DFT results

When AlInB4N2Sb4 in Cm is calculated with r2SCAN, the average bond length from Al to its 3 closest atoms is 2.020 Å and the average bond length from In to its 3 closest atoms is 2.312 Å.